Calculated properties

With r²SCAN, we obtain for Al$_{3}$NiSc$_{2}$ [P6$_{3}$/mmc, no. 194] an ε′(633 nm) of 1.3 and an ε$_{2}$ at 633 nm of 22.